Computed values

At the PET-OMat-S (machine-learned potential) level, orthorhombic Zn2SeTe (Pmc21, no. 26) shows a volume of the unit cell of 212.2 Å³ and a number of formula units Z of 2.